DFT results

| compound | symmetry | system | theory | remark | result |
|---|---|---|---|---|---|
| monoclinic ZrO2 | P21/c | O vacancy, site 4e at 0.43 0.17 0.66 | DD-RSH-CAM | further charges may be stable | emission FWHM at 300 K for hole capture in charge state +1 0.67 eV |
| amorphous 55.4ZnO–20.5In$_{2}$O$_{3}$–24.1ZrO$_{2}$ (mol%) | - | - | r2SCAN with HSE06's shift | a learned potential made the glass | refractive index (633 nm) 2.078 |
| ZnMnSe$_{2}$ | P3m1 | - | r2SCAN | - | distance between the nearest zinc and selenium atoms 2.46 angstrom; distance between the nearest manganese and selenium atoms 2.51 angstrom |
| Ba$_{2}$Mg(BO$_{3}$)$_{2}$ | R$\bar{3}$m | (01$\bar{1}$8)-oriented surface, top layer 2 O, then B, from the bulk band edges | HSE06 | - | valence band maximum below the vacuum level 5.56 eV |
| zinc telluride (110) (F$\bar{4}$3m)/copper aluminum ditelluride (110) (I$\bar{4}$2d) interface | - | - | r2SCAN+rVV10 | - | work of separation W$_{sep}$ 0.94 J/m²; minimum atom–atom separation across the interface 2.54 angstrom; dipole at the interface -0.14 eV |
| YZrMo4 | F-43m | - | r2SCAN | - | bulk modulus B 170 GPa |
| Ba7Ta6O21 | R-3m | - | r2SCAN+rVV10 | - | modulus of rigidity (G) 78 GPa; Young's modulus of elasticity 199 GPa |
| TlSbTe$_{2}$ | R$\bar{3}$m | (10$\bar{1}$1)-oriented surface, top layer half a layer of Tl, then Te, from the bulk band edges | r2SCAN+rVV10 | - | surface electron affinity 4.09 eV |
| Zn$_{2}$SiO$_{4}$ | I$\bar{4}$2d | substitutional fluorine on the oxygen site, at the chemical potential limit most favorable to the defect | r2SCAN with HSE06 band edges | further charges may be stable | formation energy with the Fermi level at midgap -0.11 eV |
| La2Ag5Zn3 | Ibam | - | r2SCAN | - | density of states at the Fermi energy 0.51 per eV per atom |
| Au2CdZn | P4/mmm | - | MACE-MPA-0 (machine-learned potential) | - | frequency of the lowest Γ-point optical mode (negative values denote imaginary frequencies) 51.64 cm-1 |
| ThCr2Si2-type LaPd$_{2}$As$_{2}$ | - | - | r2SCAN+rVV10 | - | cohesion energy 4.85 eV/atom |